Compound & Symmetry & System & Functional & Result \\
\hline
SrBiO$_{2}$Cl & Cmcm, No. 63 & at a temperature of 300 K & DFT-r2SCAN & lattice thermal conductivity 3.0 W/(m K); isotopically pure lattice thermal conductivity 3.1 W/(m K); lattice thermal conductivity in 100 nm grains 2.6 W/(m K); lattice thermal diffusivity 1.7 mm²/s; isochoric heat capacity 1.81 MJ/(m³ K); heat capacity weighted anharmonic linewidth percent of frequency 3.0 \\
orthorhombic perovskite sodium antimonate & - & at a temperature of 300 K & DFT-r2SCAN & lattice thermal conductivity 8.3 W/(m K); isotopically pure lattice thermal conductivity 8.4 W/(m K); lattice thermal conductivity in 100 nm grains 6.0 W/(m K); lattice thermal diffusivity 2.9 mm²/s; isochoric heat capacity 2.84 MJ/(m³ K); heat capacity weighted anharmonic linewidth percent of frequency 1.5 \\
PbSb$_{2}$Te$_{4}$ & R$\bar{3}$m, No. 166 & at a temperature of 300 K & r2SCAN+rVV10 & lattice thermal conductivity (a) 1.3 W/(m K); lattice thermal conductivity (b) 1.3 W/(m K); lattice thermal conductivity (c) 0.56 W/(m K) \\
Cs$_{2}$CoSiO$_{4}$ & Cmc2$_{1}$, No. 36 & at a temperature of 300 K & r2SCAN+U & lattice thermal conductivity (a) 1.9 W/(m K); lattice thermal conductivity (b) 0.71 W/(m K); lattice thermal conductivity (c) 1.2 W/(m K) \\